Simulation summary

formula; space group; theory; remark; result
CaCu₂O₃; Cmmm; HSEsol; -; "conventional cell volume 139.2 Å³; number of atoms in the cell 12"
La₄BiO₄I; C2/m; r²SCAN+rVV10; -; "conventional cell volume 455.6 Å³; number of formula units Z 2"
ZrIn₆; Fm-3m; r²SCAN+D3(BJ)-ATM; -; "conventional cell volume 696.0 Å³; number of formula units Z 4"
CaSiBr₆; R-3; PET-MAD-S 1.6 (machine-learned potential); -; "conventional cell volume (hexagonal axes, Z = 3) 689.4 Å³; volume per atom 28.73 Å³"
Pb₆O(BO₃)₃F; Pbcm; r2SCAN; -; "conventional cell volume 1320 Å³; number of atoms in the cell 80"
FeGaO₄; P2₁/c; MACE-MPA-0 (machine-learned potential); not the ground state; conventional cell volume (12 atoms) 124.1 Å³
BaSi₂ (barium disilicide); P6/mmm; PBEsol; -; "conventional cell volume 73.06 Å³; number of formula units Z 1"
Cu2HgO3; C2/c; r2SCAN; -; "conventional cell volume 346.6 Å³; number of atoms in the cell 24"
NaAg₂PS₄; P-42₁m; PBE+D4; -; "conventional cell volume 359.4 Å³; number of atoms in the cell 16"
Sr₃Al₂As₄; C2/c; PET-OMat-S (machine-learned potential); -; conventional cell volume (Z = 4) 990.1 Å³
Ta₂I₂F₁₁; C2; rev-vdW-DF2; -; "conventional cell volume 549.3 Å³; number of atoms in the cell 30; volume per atom 18.31 Å³"
Ba₃Ti₂O₇; Fmm2; PBEsol; -; "conventional cell volume 672.7 Å³; number of formula units Z 4"
SbBN2; P-4m2; PET-OMAD-S (machine-learned potential); -; "conventional cell volume 41.26 Å³; number of atoms in the cell 4"
CNSeI; Pnma; r2SCAN; -; "conventional cell volume 452.2 Å³; number of formula units Z 4"
orthorhombic MgSiN2; Pna21; r²SCAN+rVV10; -; "conventional cell volume (16 atoms) 169.0 Å³; volume per atom 10.56 Å³"
In3SeS; P2/m; optB88-vdW; -; "conventional cell volume 266.9 Å³; number of atoms in the cell 10"
Zr₄CoNi; I422; mBEEF; -; "conventional cell volume (Z = 2) 215.1 Å³; volume per atom 17.92 Å³"
HgPb₃S₄; P-43m; MS1; -; conventional cell volume (8 atoms) 267.9 Å³
hexagonal Pd₂Ge; -; LDA; -; "conventional cell volume 129.8 Å³; number of formula units Z 3"
Y6ScGaN8; C2/m; SevenNet-l3i5 (machine-learned potential); -; "conventional cell volume 441.9 Å³; number of atoms in the cell 32; volume per atom 13.81 Å³"
PtRh; R-3m; PBEsol; -; "conventional cell volume (hexagonal axes, Z = 3) 85.64 Å³; volume per atom 14.27 Å³"
Be6CdHgSe8; F-43m; HSE06; -; "conventional cell volume 1269 Å³; number of formula units Z 4"
In₄Sb₂O₉; Pbam; r2SCAN; -; conventional cell volume (30 atoms) 459.3 Å³
InGa₃PSbAs₂; Pmm2; HSE06; -; "conventional cell volume 200.1 Å³; number of atoms in the cell 8"
TiMoNi2Si2; Pmc21; SevenNet-0 (machine-learned potential); -; "conventional cell volume 155.9 Å³; number of atoms in the cell 12"
K2GeH3; P3m1; r2SCAN; -; conventional cell volume (Z = 1) 177.1 Å³
InSi₂₄As₈; P-3m1; r2SCAN; -; "conventional cell volume 763.0 Å³; number of atoms in the cell 33"
ReRh2Ir; I4/mmm; r2SCAN; -; "conventional cell volume 112.0 Å³; number of atoms in the cell 8"
In₂SnO₅; Cmcm; r2SCAN; -; "conventional cell volume (Z = 4) 452.6 Å³; volume per atom 14.14 Å³"
Li2Sc4HfV2N8; P3m1; r2SCAN; -; "conventional cell volume (Z = 1) 175.1 Å³; volume per atom 10.30 Å³"
Ba2AuN; Pbcm; r²SCAN+rVV10; -; conventional cell volume (Z = 4) 411.0 Å³
CdZnSSe; P3m1; PBE; -; "conventional cell volume 99.12 Å³; number of atoms in the cell 4"